Calculated properties

When Sr2Pt6GaB (space group R-3m) is calculated with r2SCAN meta-GGA, the shortest Pt–B distance is 2.11 Å, the shortest Pt–Ga distance is 2.57 Å and the shortest Sr–Pt distance is 3.12 Å.
When Ca$_2$PCl (space group R$\bar{3}$m) is calculated with HSE06@PBE, the calculated VBM–CBM gap is 2.3 eV.
When the point defect F$_\text{O}$ in a-WO$_3$ (avg. over sites) is calculated with HSE06 hybrid DFT (remark: this method missed its lab check; a learned potential made the glass), the vertical charge transition level above the VBM, charge 0 to +1 is 2.45 eV and the vertical transition level (0 → +1), depth below the conduction band minimum is 1.34 eV.
We ran r2SCAN meta-GGA on ThCr2Si2-type BaRh2As2 (space group I4/mmm) and found that its mean linear expansion coefficient α at 100 K is 10.3 10⁻⁶/K, its mean linear expansion coefficient α at 200 K is 12.9 10⁻⁶/K, its mean linear expansion coefficient α at 300 K is 13.6 10⁻⁶/K, its mean linear expansion coefficient α at 400 K is 13.9 10⁻⁶/K, its mean linear expansion coefficient α at 500 K is 14.2 10⁻⁶/K and its mean linear expansion coefficient α at 700 K is 14.5 10⁻⁶/K.
When Ra$_2$TiTaO$_6$ (space group I4/mmm) is calculated with r2SCAN+U, the m$_n$* parallel to the (001) plane is 1.0 m_0 and the electron effective mass along the c axis is 0.46 m_0.
We ran MACE-MPA-0+D3(BJ) (machine-learned potential) on Zr2TiS3H3Cl3 (space group Cm) and found that its polycrystalline shear modulus in the Voigt-Reuss-Hill approximation is 21.61 GPa, its E$_{VRH}$ is 56.34 GPa and its ν$_H$ is 0.303.
When BaPb3-type YAl$_3$ is calculated with r2SCAN meta-GGA, the color coordinate L* is 82, the colour parameter a* is 0.00, the CIE b* is -3 and the C*$_{ab}$ is 3.
We ran r2SCAN meta-GGA on NbNi$_3$ (space group Pm$\bar{3}$n) and found that its ΔE$_f$ is -0.2 eV atom⁻¹. In experiments on NbNi3 (δ), the formation enthalpy is -130 kJ/mol.
When Ti$_3$Cu$_2$Au$_2$ (space group I4/mmm) is calculated with r2SCAN meta-GGA, the ΔE$_f$ is -0.3 eV atom⁻¹.
We ran r2SCAN+rVV10 on a-Al$_{19.8}$B$_{17.8}$Zr$_2$O$_{60.4}$ (remark: a learned potential made the glass; this method failed its lab check; its conductivities tend to be low) and found that its Allen–Feldman thermal conductivity κ$_{AF}$ at T = 600 K is 1.15 W/m-K.
We ran PET-OMat-S (machine-learned potential) on Cd$_6$ZnSe$_7$ (space group R3m) and found that its lowest Γ-point phonon frequency excluding acoustic modes (imaginary reported as negative) is 19.55 1/cm, its directionally averaged lattice thermal conductivity κ$_L$ at 300 K is 4.685 W/m-K, its in-plane (⊥ c) lattice thermal conductivity at 300 K is 4.452 W/m-K, its lattice thermal conductivity in the c direction at 300 K is 5.152 W/m-K and its direction-averaged lattice contribution to the thermal conductivity at 300 K with every element isotopically pure is 4.763 W/m-K.
When Pd$_8$Au$_2$Te (space group C2/m) is calculated with r2SCAN meta-GGA, the incompressibility is 165 GPa.